DFT results

MoRe₃Os₄ in P6̄m2
functional: DFT (r2SCAN)
reflectivity at 58.4 nm (TDDFT): 46.7 %
reflectivity at 30.4 nm (TDDFT): 0.83 %
TDDFT absorption depth at 58.4 nm: 3.8 nm
TDDFT absorption depth at 30.4 nm: 18.7 nm

LiAlSiS₄ in Pnma
functional: DFT (r2SCAN)
reflectivity at 58.4 nm (TDDFT): 13.5 %
reflectivity at 30.4 nm (TDDFT): 0.27 %
TDDFT absorption depth at 58.4 nm: 18.3 nm
TDDFT absorption depth at 30.4 nm: 325.5 nm
attenuation length at λ = 30.4 nm normalized to its value at λ = 58.4 nm: 17.7